DFT results

compound & space group & system & method & initial-state component of the XPS chemical shift [eV] \\
\hline
PdBa$_2$F$_6$ & Cmce & Pd 3d level, reference: palladium, in space group 225 & r²SCAN & -0.59 \\
lanthanum monosilicate (La$_2$SiO$_5$) & C2/c & La 3d level, reference: fcc lanthanum, in space group 225 & r²SCAN & -3.66 \\
Ti$_3$La$_4$O$_{12}$ & R-3 & La 3d level, reference: fcc lanthanum, in space group 225 & r²SCAN & -3.18 \\